Computed values

According to DFT (r2SCAN), HfTiIr2Cu2Ga2 [P-4m2] has an energy of formation of -0.57 eV/atom.